DFT results

[PET-OMat-S (machine-learned potential)] MgCuP (space group P4/nmm): volume of the unit cell (Z = 2) = 91.21 Å³
[r²SCAN] SnF4 (space group I41md): volume of the unit cell (20 atoms) = 267.4 Å³, volume per atom = 13.37 Å³
[r²SCAN+rVV10] Ca2BrClF2 (space group P4mm): volume of the unit cell = 109.3 Å³, number of atoms in the cell = 6
[PET-MAD-S 1.6 (machine-learned potential)] stannite-type copper zinc germanium sulfide: volume of the unit cell = 297.0 Å³, number of atoms in the cell = 16
[GGA-PBEsol] ordered In0.4Ga0.4Al0.2As0.4P0.6 (space group Cm): volume of the unit cell = 462.4 Å³, number of atoms in the cell = 20, volume per atom = 23.12 Å³
[MACE-MPA-0+D3(BJ) (machine-learned potential)] ordered Sn0.5Si0.5O2 (space group P-42_1m): volume of the unit cell (12 atoms) = 120.0 Å³, volume per atom = 9.998 Å³
[GGA-PBE] wurtzite ZnTe (space group P63mc): volume of the unit cell (4 atoms) = 118.1 Å³, volume per atom = 29.53 Å³
[vdW-DF] Ag3Zn (space group Pm-3m): volume of the unit cell = 73.11 Å³, number of formula units Z = 1, volume per atom = 18.28 Å³